When BiTaO4 (phase not stated) is measured, the band gap is 2.6 eV. HSE06+D3(BJ) predicts that BiTaO4 (space group C2/m) has a calculated bandgap of 2.6 eV.
r2SCAN+rVV10 gives BaLi₂SiSe₄ (space group No. 121) (T = 600 K) a median phonon mean free path for heat conduction of 13 nm, a median group velocity of heat-carrying phonons of 2.0 km s⁻¹ and a median τ of heat-carrying phonons of 6.0 ps.
r2SCAN with HSE06 band edges predicts that antisite Sr on the Mg sublattice in double perovskite MoMgSr₂O₆ (space group No. 87) has an ε(+4/+1) − E_v of 0.86 eV, an E_c − ε(+4/+1) of 2.68 eV, an ε(+1/0) − E_v of 0.99 eV and an E_c − ε(+1/0) of 2.55 eV.
DFT-r2SCAN gives SnIn₇Ba₂ (space group No. 115) a density of states at the Fermi energy of 0.27 per eV per atom.
DFT-r2SCAN gives Bi₂Al₃AgTe₂ (space group No. 115) a V/N of 32 Å³ per atom.
DFT-HSE06 gives the Al vacancy in Rh2O3(II)-type Al₂O₃ an ε(-2/-3) − E_v of 2.37 eV and an E_c − ε(-2/-3) of 5.12 eV.
r2SCAN+rVV10 gives Au₂HgS₂ (space group No. 12) an E above hull of 0.0 meV atom⁻¹, an atomisation energy per atom of 3.04 eV per atom, a ρ of 9.16 g/cm3 and a SOC-corrected formation energy of -0.129 eV per atom.
DFT-r2SCAN predicts that beta-brass (ZnCu) has a density of states at the Fermi energy of 0.24 per eV per atom.
DFT-r2SCAN gives InTi₃O (space group No. 63) a V/N of 15 Å³ per atom.
DFT-r2SCAN gives Al₄AuPt₃La₂ (space group No. 115) a bulk modulus B_0 of 119 GPa.
PET-OMAD-S (machine-learned potential) gives Mg₃SbAs₅ (space group No. 9) a bulk modulus B_0 of 53 GPa.
DFT-HSE06 gives the neutral Si vacancy (8-fold site) in Zr₅Si₄ (space group No. 193) (simulation box of 36 atoms) an electronic density of states near the Fermi level (within about 0.4 eV) of 0.408 states/eV per atom.
DFT-PBEsol predicts that In₃KI₄ (space group No. 65) has a Debye temperature (elastic) of 116.2 K.
r2SCAN+SOC gives holes in Ag2VO2(PO4) (space group C2/m) (remark: The holes are so heavy that they may hop rather than move in bands, which the calculation assumes) a maximum PF/τ at 300 K of 7.0 ×10¹⁰ W/(m K² s), a maximum PF/τ at 600 K of 9.0 ×10¹⁰ W/(m K² s) and a maximum PF/τ at 900 K of 9.5 ×10¹⁰ W/(m K² s).
DFT-PBEsol gives InNb₃N (space group No. 221) a calculated bandgap of 0.0 eV.
DFT-r2SCAN predicts that Ni₃Yb₂B₆ (space group No. 65) has a first-neighbor distance r(B–B) of 1.74 angstrom, a closest Ni–B contact distance of 2.11 angstrom and a closest Yb–B contact distance of 2.71 angstrom.
r2SCAN+rVV10 with HSE06 band edges predicts that antisite S on the Hg sublattice in Hg₂MgS₃ (space group No. 36) (remark: further charges may be stable) has an E_ZPL (electron capture, initial charge +1) of 1.07 eV, a lattice relaxation energy for electron capture by the +1 charge state of 0.69 eV, a mean phonon energy ħω for electron capture at q = +1 of 22 meV, a HR factor S, lower limit (e⁻ capture, charge state +1) of 31.8 and a classical barrier for nonradiative electron capture in the +1 charge state of 0.05 eV.
DFT-r2SCAN gives Pt₂Rh₄Nb (space group No. 1) a mean Bader charge on niobium atoms of 1.57 e, a mean Bader charge on rhodium atoms of -0.17 e and a mean Bader charge on platinum atoms of -0.45 e.
r2SCAN+rVV10 predicts that CdHg₂SeS₂ (space group No. 36) has a ρ of 6.86 g/cm3, an energy above the lowest-energy combination of other phases of 43 meV atom⁻¹ and an atomisation energy per atom of 2.33 eV per atom.
r2SCAN with HSE06 band edges gives O-site N in T-TaYO₄ (under the most favorable growth conditions for the defect) (remark: further charges may be stable) a charge-state +3 formation energy (E_F at the VB maximum) of -2.46 eV, a charge-state +2 formation energy (E_F at the VB maximum) of -1.34 eV, a charge-state 0 formation energy (E_F at the VB maximum) of 2.44 eV and a charge-state -1 formation energy (E_F at the VB maximum) of 4.36 eV.
r2SCAN+rVV10 gives TmTb₂Rb₃Te₆ (space group No. 12) a splitting of the top two valence bands of 0.00 eV.
DFT-r2SCAN gives RhAsSe (space group Pca21) a formation enthalpy of -0.7 eV per atom.
DFT-r2SCAN predicts that Sn₄Cu₃MgSr₂ (space group No. 115) has a formation enthalpy of -0.4 eV per atom.
DFT-r2SCAN predicts that FePt3Zn2 (space group P4/mmm) has a magnetisation μ_0M of 0.52 T and a spin polarization P at the Fermi energy of -41 %.